DFT results

| Compound | Space group | Theory | Result | experiment |
|---|---|---|---|---|
| orthorhombic Ca3TeO4Br2 | Amm2 | r2SCAN shifted to the HSE06 gap | refractive index at long wavelengths 1.89; electronic permittivity 3.56; refractive index at 589 nm 1.92; birefringence at long wavelengths 0.109; birefringence at 589 nm 0.117; Abbe number 34 | - |
| rhombohedral KNbO3 | - | r2SCAN shifted to the HSE06 gap | refractive index at long wavelengths 2.14; electronic permittivity 4.59; refractive index at 589 nm 2.22; birefringence at long wavelengths 0.086; birefringence at 589 nm 0.098; Abbe number 22 | KNbO3 (Amm2): refractive index 2.33 (at 633 nm), electronic permittivity 4.69; KNbO3 (orthorhombic, Amm2): size of the birefringence 0.1789 (single crystal, at 532 nm) |
| CaVAs2O7 | P21/c | r2SCAN+U shifted to the HSE06 gap | refractive index at long wavelengths 1.85; electronic permittivity 3.41; refractive index at 589 nm 1.88; birefringence at long wavelengths 0.069; birefringence at 589 nm 0.073; Abbe number 33 | - |
| triclinic C19H12ClF3O3 | P-1 | r2SCAN+rVV10 shifted to the HSE06 gap | refractive index at long wavelengths 1.83; electronic permittivity 3.35; refractive index at 589 nm 1.95; birefringence at long wavelengths 0.597; birefringence at 589 nm 0.778; Abbe number 6.4 | - |
| tetragonal RaPbBr4 | P4/mmm | r2SCAN+rVV10 shifted to the HSE06 gap | refractive index at long wavelengths 2.01; electronic permittivity 4.05; refractive index at 589 nm 2.08; birefringence at long wavelengths 0.013; birefringence at 589 nm 0.020; Abbe number 19 | - |
| monoclinic SrN | C2/m | r2SCAN shifted to the HSE06 gap | refractive index at long wavelengths 2.77; electronic permittivity 7.66; refractive index at 589 nm 2.49; birefringence at long wavelengths 0.393; birefringence at 589 nm 0.907; onset of direct absorption at 1 per μm 1.13 eV | - |
| rhombohedral Na4SrSb2 | R-3m | r2SCAN+rVV10 shifted to the HSE06 gap | refractive index at long wavelengths 2.85; electronic permittivity 8.13; refractive index at 589 nm 3.68; birefringence at long wavelengths 0.034; birefringence at 589 nm 0.008; onset of direct absorption at 1 per μm 1.47 eV | - |
| tetragonal CsSrBr2Cl | P4/mmm | r2SCAN+rVV10 shifted to the HSE06 gap | refractive index at long wavelengths 1.65; electronic permittivity 2.74; refractive index at 589 nm 1.68; birefringence at long wavelengths 0.012; birefringence at 589 nm 0.013; Abbe number 38 | - |
| TlBSe4 | C2/c | r2SCAN+rVV10 shifted to the HSE06 gap | refractive index at long wavelengths 2.67; electronic permittivity 7.13; refractive index at 589 nm 3.03; birefringence at long wavelengths 0.419; birefringence at 589 nm 0.478; onset of direct absorption at 1 per μm 2.23 eV | - |
| rhombohedral SrCd3Cl8 | R-3m | r2SCAN+rVV10 shifted to the HSE06 gap | refractive index at long wavelengths 1.79; electronic permittivity 3.22; refractive index at 589 nm 1.82; birefringence at long wavelengths 0.040; birefringence at 589 nm 0.042; Abbe number 38 | - |
| monoclinic Sb3AsTe6 | P21/m | r2SCAN+rVV10 shifted to the HSE06 gap | refractive index at long wavelengths 5.11; electronic permittivity 26.2; refractive index at 589 nm 4.94; birefringence at long wavelengths 1.047; birefringence at 589 nm 1.033; onset of direct absorption at 1 per μm 0.55 eV | - |
| orthorhombic Ba2Si | Pnma | r2SCAN shifted to the HSE06 gap | refractive index at long wavelengths 4.10; electronic permittivity 16.8; refractive index at 589 nm 3.40; birefringence at long wavelengths 0.085; birefringence at 589 nm 0.108; onset of direct absorption at 1 per μm 0.36 eV | - |
| monoclinic CaPb2SnSe4 | P2/m | r2SCAN+rVV10 shifted to the HSE06 gap | refractive index at long wavelengths 3.86; electronic permittivity 14.9; refractive index at 589 nm 4.36; birefringence at long wavelengths 0.125; birefringence at 589 nm 0.340; onset of direct absorption at 1 per μm 0.74 eV | - |
| Hg(NO3)(OH) | P21/c | r2SCAN+rVV10 shifted to the HSE06 gap | refractive index at long wavelengths 1.82; electronic permittivity 3.32; refractive index at 589 nm 1.86; birefringence at long wavelengths 0.187; birefringence at 589 nm 0.199; Abbe number 33 | - |
| monoclinic Li2DyYS4 | P2/m | r2SCAN shifted to the HSE06 gap | refractive index at long wavelengths 2.32; electronic permittivity 5.38; refractive index at 589 nm 2.44; birefringence at long wavelengths 0.091; birefringence at 589 nm 0.112; Abbe number 15 | - |
| monoclinic Pa2Br5 | P21/m | r2SCAN+rVV10 shifted to the HSE06 gap | refractive index at long wavelengths 2.92; electronic permittivity 8.54; refractive index at 589 nm 2.43; birefringence at long wavelengths 0.990; birefringence at 589 nm 1.537; onset of direct absorption at 1 per μm 1.21 eV | - |